Calculated properties

According to r2SCAN, La5IrSe4 (space group I4/mmm, no. 139) has a net magnetic moment per formula unit of 0.00 μB.

At the r²SCAN+rVV10 level, Y2S3 (space group Fddd, no. 70) shows a magnetic moment per formula unit of 0.00 μB.

According to r2SCAN, Zr4FeN2 (space group Cmcm, no. 63) has a net moment of 0.00 μB per formula unit.

At the r2SCAN level, V4GaTe8 (space group F-43m, no. 216) shows a total spin moment of 6.98 μB per formula unit.